First-principles data

Q: What does MACE-MPA-0+D3(BJ) (machine-learned potential) give for a sheet of VSe2H (two layers, parallel, Se over Se)?
A: The bilayer binding energy is 0.432 J m-2.